orthorhombic Eu4PdPt3 (Pmm2), 151Eu Mössbauer spectrum
functional: DFT-r2SCAN
average Mössbauer isomer shift (IS) referenced to EuF3: -4.6 mm/s

rhombohedral Eu3Pt2 (R-3), 151Eu Mössbauer spectrum
functional: DFT-r2SCAN
average Mössbauer isomer shift (IS) referenced to EuF3: -4.8 mm/s